Computed values

- TiIn2FCl4 [P4/mmm]: DFT-r2SCAN unit cell volume 218.1 Å³, number of atoms in the cell 8
- HgSrAsF [P4/nmm]: DFT-r2SCAN unit cell volume (Z = 2) 169.9 Å³
- Ba2Cu2O5 [Pna21]: r2SCAN+U unit cell volume 606.6 Å³, number of formula units Z 4
- Hf2TaTiO8 [P-4m2]: MACE-MPA-0 (machine-learned potential) unit cell volume 130.5 Å³, number of formula units Z 1
- Rh2MgH2 [I4/mmm]: DFT-r2SCAN unit cell volume 96.30 Å³, number of formula units Z 2, volume per atom 9.630 Å³
- CuRb4CsSb2 [R-3m]: DFT-HSE06 unit cell volume (hexagonal axes) 994.9 Å³, number of atoms in the cell 24, volume per atom 41.45 Å³
- Ga2In3Sc2N7 [I4mm]: PET-OMat-S (machine-learned potential) unit cell volume 331.2 Å³, number of atoms in the cell 28
- RuAgPO5 [I4/mmm]: r2SCAN+rVV10 unit cell volume (Z = 4) 347.8 Å³
- Mo3RhPt2 [P3m1]: DFT-HSE06 unit cell volume (6 atoms) 90.78 Å³, volume per atom 15.13 Å³
- AlP (aluminum phosphide) [P6_3/mmc]: PET-MAD-S 1.6 (machine-learned potential) unit cell volume (Z = 2) 77.83 Å³
- PbSe4 [P212121]: r2SCAN+rVV10 unit cell volume (Z = 4) 575.2 Å³
- AlGa6Zn [Amm2]: DFT-r2SCAN unit cell volume 281.0 Å³, number of formula units Z 2